Ba₂Sr₃InGa₅ in P-6m2, #187 by r2SCAN -> nearest-neighbour spacing d(Ga–Ga) 2.66 Å, nearest-neighbour Sr–Ga distance 3.40 Å, nearest-neighbour Sr–In distance 3.40 Å, nearest-neighbour Ba–Ga distance 3.58 Å
ordered Zn₀.₂₅Hg₀.₇₅Te in Amm2, #38 by PET-MAD-S 1.6 (machine-learned potential) -> lowest ω_opt(Γ) (< 0 if imaginary) 18.26 cm⁻¹
HfZrGe2O8 in Pm, neutral O vacancy (site 6 of 8), 24-atom cell by r2SCAN -> average outward breathing displacement of the defect's nearest neighbours -0.019 Å, largest host-atom relaxation distance 0.541 Å
Pm-3m HoMg(100) on Pbam PbZrO3(001) by r²SCAN+rVV10 with HSE06 band edges (remark: this method failed a lab check: a barrier's change between two metals on one substrate; 4f levels left out) -> electron Schottky barrier 0.41 eV, hole Schottky barrier 3.12 eV
TiMnNiGa in F-43m, #216 by r2SCAN -> volume per atom 13.3 Å^3/atom
Cu₂SnSeTe₂ in Cmc2₁, #36 by optB88-vdW -> density of states N(E) averaged over approximately E_F ± 0.4 eV 0.330 states/eV per atom
skutterudite Sn₃Ir₂Se₃ in R-3, #148, (10-11) slab, another cut of the same face by r2SCAN (remark: may be polar) -> E_surf 0.95 J/m²
Na₂HfSnSe₄ in P2/m, #10 by r²SCAN+rVV10 -> abs. cross section per particle volume (small sphere in water, 400–700 nm) 8.8 μm²/μm³, abs. cross section per particle volume (small sphere in water, 700–1350 nm) 0.72 μm²/μm³
SrB₄Se₇ in Pmn2₁, #31 by r²SCAN shifted to the HSE06 gap -> refractive index n along [100] at λ = 589 nm 2.76, n_b(589 nm) 2.71, refractive index along the c axis at 589 nm 2.76
Na₃Eu₃GaSb₄ in P6₃mc, #186, 151Eu Mössbauer parameters by r²SCAN+rVV10 -> chemical isomer shift of europium with respect to EuF₃ -10.9 mm/s, Mössbauer quadrupole coupling of europium 5.42 mm/s, principal EFG component V_zz at the Eu site 4.31 ×10²¹ V/m², Eu-site field-gradient asymmetry parameter 0.76
Ba2ZnWO6 in Fm-3m by r²SCAN0 -> calculated lowest direct bandgap 5.72 eV, ρ 7.79 g cm⁻³, formation energy ΔE_cp relative to the most competing phases -20 meV per atom
Zn4BeS5 in I-4m2 by r2SCAN -> bulk modulus K 82 GPa
SrBeI4 in I41/a by r²SCAN+rVV10 -> volume per atom 35.4 Å^3/atom
HfTi₄Zn in P4/mmm, #123 by r2SCAN -> free-carrier plasma frequency 3.78 eV, √⟨v_F²⟩ 2.81 ×10⁵ m/s, ρ_0 × λ 10.4 ×10⁻¹⁶ Ω m², ħω_p,min 3.27 eV, max. plasma freq. 4.00 eV, product of bulk resistivity and mean free path (ρ_0λ) along the optimal axis 8.91 ×10⁻¹⁶ Ω m²
La2AgGa7 in P4mm by r2SCAN -> abs. cross section per particle volume (small sphere in water, 400–700 nm) 12 μm²/μm³, abs. cross section per particle volume (small sphere in water, 700–1350 nm) 3.9 μm²/μm³
Mg₃Ir₃Zn₂B in P-62m, #189 by r2SCAN -> magnitude of the Zn quadrupole coupling constant 36.4 MHz, highest-frequency Zn NQR line 10.9 MHz, B-site field-gradient asymmetry parameter 0.00, magnitude of the B quadrupole coupling constant 0.201 MHz, highest-frequency B NQR line 0.101 MHz
Ce3Pt4 in R-3 by r2SCAN -> DOS at the Fermi level 1.30 per eV per atom
TiNb2Rh3 in P4/mmm by SevenNet-l3i5 (machine-learned potential) -> formation energy -0.52 eV atom⁻¹
ordered Hg₀.₅Zn₀.₅S in Cm, #8, substitutional La on the Hg site, Wyckoff position 2a at (0.24, 0, 0.73), chemical potentials most favourable to the defect by r²SCAN with HSE06 band edges -> midgap formation energy 1.08 eV
orthorhombic GeS in Pnma, #62 by r²SCAN and r²SCAN+rVV10 -> highest LO frequency of the IR-active modes 336 cm⁻¹
Sn2S5 in C2/m by HSE06 -> formation energy 0.04 eV atom⁻¹
ScPtGaSi in C2/m, #12 by r2SCAN -> resistivity–mean free path product along the worst axis 26.5 ×10⁻¹⁶ Ω m²
Y3Mg3IrPdCu in P-6 by r2SCAN -> stiffness coefficient c11 102 GPa, stiffness coefficient c12 57.1 GPa, stiffness coefficient c13 66.6 GPa, stiffness coefficient c33 102 GPa, stiffness coefficient c44 34.4 GPa
Ba₂MgAg₂ in C2/m, #12 by r2SCAN -> real part of the relative permittivity at 633 nm -8.9, imaginary part of the relative permittivity at 633 nm 9.6
BaSrHfSe4 in Pm by r2SCAN -> formation energy -1.95 eV atom⁻¹
MgPd3Au2 in Cmmm by r2SCAN -> resistivity–mean free path product along the worst axis 17.3 ×10⁻¹⁶ Ω m²
Cu₃CoCr₈Se₁₆ in P-4m2, #115 by r2SCAN -> number of 3d electrons per copper atom in filled states 9.7, centre of gravity of the occupied Cu 3d states with respect to the Fermi energy -2.17 eV, number of 3d electrons per cobalt atom in filled states 7.5, centre of gravity of the occupied Co 3d states with respect to the Fermi energy -2.62 eV, number of 3d electrons per chromium atom in filled states 4.8, centre of gravity of the occupied Cr 3d states with respect to the Fermi energy -2.09 eV
Sr5Al2As6 in Pbam by r²SCAN+rVV10 and r²SCAN -> strongest IR peak position 283 cm⁻¹, intensity of the strongest IR band 695 km/mol, total infrared intensity 3699 km/mol, highest LO frequency of the IR-active modes 340 cm⁻¹
Sr₂In₇ in P-3m1, #164 by r2SCAN -> stiffness coefficient c11 58.9 GPa, stiffness coefficient c12 34.7 GPa, stiffness coefficient c13 28.4 GPa, stiffness coefficient c33 71.0 GPa, stiffness coefficient c44 14.9 GPa, stiffness coefficient c14 -4.9 GPa
La₆Zn₂C in P2₁/c, #14 by r2SCAN -> number of 5d electrons per lanthanum atom in filled states 2.3, centre of gravity of the occupied La 5d states with respect to the Fermi energy -1.30 eV, number of 4f electrons per lanthanum atom in filled states 0.1, centre of gravity of the occupied La 4f states with respect to the Fermi energy -1.14 eV, number of 3d electrons per zinc atom in filled states 9.9, centre of gravity of the occupied Zn 3d states with respect to the Fermi energy -7.13 eV
Sr₂Rh₃As₄ in P4mm, #99 by r2SCAN -> reflectance at 450 nm 43 %, reflectance at 550 nm 48 %, reflectance at 633 nm 52 %, reflectance at 650 nm 53 %
Mn₂F₇ in C2/m, #12 by r²SCAN+U -> valence-band effective DOS at 300 K 1.5e+20 per cm³, energy separation to the next valence band of the same spin 0.47 eV, magnitude of the VBM offset between spin channels 1.27 eV